Computed values

SOGGA gives orthorhombic Al5Co6Ti (No. 65) (remark: doubtful: it includes the strain energy of another functional's geometry) a formation energy of -0.62 eV per atom.